Compound  Space group  System  Functional  Calculated VBM–CBM gap [eV]
Ta2Mn3Si  P63/mmc  (10-10) surface, 8.3 Å film  HSE06  0.00